First-principles data

| Crystal | Symmetry | Functional | Remark | Result |
|---|---|---|---|---|
| Li5Mn3O8 | #1 | r2SCAN+U | - | total magnetic moment 0.00 μB per formula unit |
| TlSn2VBr8 | P-1 | r2SCAN+U+rVV10 | - | total magnetic moment 2.00 μB/formula unit |
| BaPd2Sb2 | P4/nmm | r2SCAN+rVV10 | - | magnetic moment 0.00 μB/formula unit |
| Zr2Mo2CrC5 | #160 | r2SCAN | another spin order may be lower | magnetic moment per formula unit 2.03 μB |
| LiBeB3N4 | #6 | r2SCANh | - | total magnetic moment 0.00 μB/formula unit |
| RuPd4Zn5 | #47 | r2SCAN | - | magnetic moment 0.00 μB/formula unit |
| Mn5Al8 | I-43m | r2SCAN | - | net moment per formula unit 0.00 μB |
| Mn2SeTe | #59 | BLYP | not the ground state | total spin moment 9.50 μB per formula unit |
| NiFe | #25 | LDA | another spin order may be lower | net magnetic moment per f.u. 3.02 μ_B |
| TaWB8 | #187 | r2SCAN | - | magnetic moment 0.00 μB/formula unit |
| VFe2Pd2Pt4 | #8 | BEEF-vdW | doubtful; another spin order may be lower | total spin moment 5.64 μB per formula unit |
| Zn3InPTe3 | #160 | r2SCAN | - | magnetic moment 0.00 μB per formula unit |
| MnFe2Ni9 | #123 | r2SCAN | - | magnetic moment per formula unit 16.31 μB |
| CeRhGa | #62 | r2SCAN | the magnetic order is undecided | net magnetic moment per f.u. 0.91 μ_B |
| MnWSiS6 | I222 | r2SCAN+rVV10 | - | net magnetic moment 0.00 μB/formula unit |
| PbNdMgTaO6 | #146 | r2SCAN | 4f moments left out | net magnetic moment per f.u. 0.00 μ_B |